HSE12s gives La3Pt3InGaSn [Pm] a unit cell volume (9 atoms) of 208.0 Å³.
Stillinger-Weber (force field) gives ordered Cd0.25Zn0.75S [Pmn21, #31] a unit cell volume of 337.1 Å³, a number of atoms in the cell of 16 and a volume per atom of 21.07 Å³.
LDA gives ScIrAl [P-62m, #189] a unit cell volume of 147.3 Å³ and a number of atoms in the cell of 9.
PET-OMAD-S (machine-learned potential) predicts that Hf2Mo3Si4 [P21/c, #14] has a unit cell volume (18 atoms) of 273.7 Å³ and a volume per atom of 15.21 Å³.
PBE+U gives EuHgSe2 [Pmc21] a unit cell volume (Z = 4) of 465.9 Å³.
WC gives cadmium silicon arsenide (CdSiAs2) [Ama2, #40] a unit cell volume of 772.6 Å³ and a number of atoms in the cell of 32.
PBEsol gives Li3Sb [Fm-3m] a unit cell volume (16 atoms) of 272.6 Å³ and a volume per atom of 17.04 Å³.
PBE predicts that BaCaTi2O6 [Fm-3m, #225] has a unit cell volume of 497.1 Å³, a number of formula units Z of 4 and a volume per atom of 12.43 Å³.
r2SCAN predicts that potassium trimolybdate (K2Mo3O10) [C2/c, #15] has a unit cell volume (60 atoms) of 977.4 Å³ and a volume per atom of 16.29 Å³.
r2SCAN+rVV10 predicts that C5H10N2O8Zn [P-1, #2] has a unit cell volume of 478.9 Å³ and a number of formula units Z of 2.
LDA predicts that Sr2SbBr [I41/amd, #141] has a unit cell volume (16 atoms) of 531.1 Å³.
OFR2 gives zinc-blende AlP [F-43m] a unit cell volume of 163.1 Å³ and a number of atoms in the cell of 8.
r2SCAN predicts that Fe4Zn5 [I4/mmm, #139] has a unit cell volume of 230.8 Å³, a number of formula units Z of 2 and a volume per atom of 12.82 Å³.
r2SCAN gives Tm6Co2Ga [Immm, #71] a unit cell volume (Z = 4) of 815.4 Å³.
MS-B86bl gives BaPb2Te3 [P-3m1, #164] a unit cell volume (6 atoms) of 227.7 Å³ and a volume per atom of 37.95 Å³.
vdW-DF3-opt2 gives VIr [C2/m, #12] a unit cell volume (4 atoms) of 54.62 Å³.
r2SCAN gives KSi2BO6 [P1] a unit cell volume of 123.2 Å³ and a number of atoms in the cell of 10.
r2SCAN+SOC gives RbCaIrH6 [F-43m] a unit cell volume of 463.4 Å³, a number of atoms in the cell of 36 and a volume per atom of 12.87 Å³.
PET-OMat-S (machine-learned potential) gives BeZn4SSe4 [R3m, #160] a unit cell volume (hexagonal axes, 30 atoms) of 650.2 Å³ and a volume per atom of 21.67 Å³.
PBEsol gives L12 TiAl3 [Pm-3m] a unit cell volume (4 atoms) of 61.55 Å³.
PET-OMAD-S (machine-learned potential) predicts that Hf2TaC3 [Immm, #71] has a unit cell volume (12 atoms) of 140.7 Å³ and a volume per atom of 11.73 Å³.
vdW-DF3-opt2 gives Rb2KCu3P2 [R-3m, #166] a unit cell volume (hexagonal axes) of 584.5 Å³ and a number of formula units Z of 3.
r2SCAN predicts that In3VSe4 [I-43m, #217] has a unit cell volume (Z = 2) of 452.2 Å³.
revPBE predicts that SnO2 [P42/nmc] has a unit cell volume of 72.51 Å³ and a number of atoms in the cell of 6.
rSCAN predicts that AlPb [P4/mmm, #123] has a unit cell volume (Z = 1) of 49.80 Å³ and a volume per atom of 24.90 Å³.
PBEsol predicts that WMo3 [R-3m, #166] has a unit cell volume (hexagonal axes) of 185.4 Å³ and a number of formula units Z of 3.
r2SCAN predicts that La2PtTe [R-3m] has a unit cell volume (hexagonal axes, 12 atoms) of 375.1 Å³.
LDA gives aluminum antimonide (AlSb) a unit cell volume of 230.4 Å³ and a number of atoms in the cell of 8.
HSE06 predicts that Ca2Zn [I4/mcm, #140] has a unit cell volume (12 atoms) of 385.8 Å³.
PBEsol gives In3Al2SbS6 [C2/m, #12] a unit cell volume (24 atoms) of 512.3 Å³ and a volume per atom of 21.35 Å³.
WC gives NbWRu6Si4 [I4/mmm, #139] a unit cell volume of 319.8 Å³, a number of atoms in the cell of 24 and a volume per atom of 13.33 Å³.
r2SCAN predicts that CsNaCdS2 [I-4m2, #119] has a unit cell volume (10 atoms) of 281.1 Å³.